Simulation summary

Cs2Se3S2 (Cmc2_1, #36); r2SCAN; conventional cell volume (28 atoms): 928.2 Å³
La3Pt3Bi4 (I-43d, #220); PBE; unit cell volume (40 atoms): 1083 Å³
Ba2Pt (R-3m, #166); r2SCAN; unit cell volume (hexagonal axes): 413.9 Å³; number of atoms in the cell: 9
NiOsSb4 (P2_1/c, #14); r2SCAN; unit cell volume: 261.0 Å³; number of formula units Z: 2
ordered SrMg0.5Zn0.5 (P4mm, #99); PBEsol; cell volume: 129.7 Å³; number of atoms in the cell: 4; volume per atom: 32.44 Å³
Y4Ru3Ga (P4/mmm, #123); r2SCAN; unit-cell volume: 162.6 Å³; number of atoms in the cell: 8
LiGaAsCl (I2_12_12_1, #24); MACE-MPA-0 (machine-learned potential); volume of the conventional unit cell (16 atoms): 372.3 Å³
Zr3HfO8 (Pmm2); r2SCAN; unit cell volume: 134.4 Å³; number of formula units Z: 1
Sr2CeO4 (Pbam); SevenNet-0 (machine-learned potential); unit cell volume (14 atoms): 234.1 Å³
ordered Sc0.6In0.4N (I4/mmm, #139); optB86b-vdW; volume of the conventional unit cell: 238.9 Å³; number of atoms in the cell: 20
Pt2CuAl (Pmmm); r2SCAN; unit-cell volume (Z = 1): 55.00 Å³; volume per atom: 13.75 Å³
SmRu4B4 (I4_1/acd, #142); r2SCAN; volume of the conventional unit cell: 842.4 Å³; number of formula units Z: 8; volume per atom: 11.70 Å³
MgPt6Ga (P4/mmm, #123); r2SCAN; conventional cell volume (Z = 1): 120.3 Å³
thorium (Th) (Fm-3m, #225); r2SCAN+rVV10; unit cell volume: 125.3 Å³; number of atoms in the cell: 4
Mg4ZnCd2O7 (Cm, #8); SevenNet-l3i5 (machine-learned potential); unit cell volume (Z = 2): 307.7 Å³
CdMnS2 (R3m, #160); HSE06; unit-cell volume (hexagonal axes, 12 atoms): 286.4 Å³